{"formula": "TaNb", "sg": "Pm-3m", "xc": "PBEsol with the coupling to phonons, with spin-orbit coupling", "γ (with SOC) [mJ/(mol K²)]": 13.53, "experiment": "Nb0.5Ta0.5 (alloy, Im-3m): Sommerfeld coefficient 6.53 mJ/(mol K²)"}